At the HSE12s level, La5Cd2Sn intermetallic [I4/mcm, #140] shows a volume per atom of 33 Å³/atom.
At the r2SCAN shifted to the HSE06 gap level, CaPb2(BO3)2 [C2/m, #12] shows a principal refractive index at 589 nm (axis inclined 15° to c) of 2.03, a b-axis refractive index at 589 nm of 2.17 and a n(589 nm) at 19° from the a axis of 2.29.
At the r2SCAN+rVV10 level, the potassium gold iodide KAuI3 [P2_1/c, #14] shows a K_0 of 14 GPa.
According to DFT-HSE06, the magnesium lanthanum palladium silicide MgLaPdSi2 [F222, #22] has a DOS near E_F (about ±0.4 eV) of 0.215 states/eV per atom.
At the DFT-r2SCAN level, the holmium manganese gallium silicide Ho3Mn3Ga2Si [P-62m, #189] (remark: 4f levels left out) shows a calculated bandgap energy of 0.0 eV.
At the r2SCAN+rVV10 level, Cs2AgAmI6 [Fm-3m] shows a DOS at E_F with SOC of 0.33 per eV per atom.
At the DFT-r2SCAN level, the sodium manganese nitride Na2MnN2 [Ibam, #72] shows an E_hull of 0.0 meV per atom, a cohesive energy of 3.37 eV per atom and a D_calc of 3.30 g/cc.
At the DFT-HSE06 level, Bi2InO4F [C2/m, #12] shows a calculated smallest direct band-gap energy E_g,dir of 3.44 eV.
According to DFT (LDA), the cerium zirconium oxide Ce2ZrO6 [P-3m1, #164] has a calculated bandgap energy of 1.8 eV.
According to DFT-r2SCAN, L12 Pt3Al(3 1 1) surface (4.7 Å film) has a vacuum work function of 5.2 eV.
At the DFT-PBEsol level, the (100) surface of Ti5Zn2Al [I4/mmm] (5.9 Å film) shows a surface energy per unit area of 2.0 J m⁻².
At the DFT-HSE06 level, K3ZnH5 [I4/mcm] shows a calculated smallest direct band-gap energy E_g,dir of 4.85 eV.
According to DFT-r2SCAN, the magnesium gallium aluminum selenide MgGaAlSe4 [I-4, #82] has a NLO coefficient d_powder of 14.7 pm/V, a largest second-harmonic generation d coefficient for all-parallel polarisations of 20.0 pm/V and a Miller's rule coefficient Δ of 0.165 pm/V.
At the DFT-r2SCAN level, CaMg3Al8 intermetallic [P3m1, #156] shows a volume per atom of 19 Å³/atom.
At the DFT-HSE06 level, C8H8O [P2_1/c, #14] shows a calculated bandgap energy of 4.3 eV.
At the WC level, MoRh intermetallic [P-6m2, #187] shows a DOS near E_F (about ±0.2 eV) of 0.950 states/eV per atom and an avg. Fermi velocity v_F of 4.812 10⁵ m/s.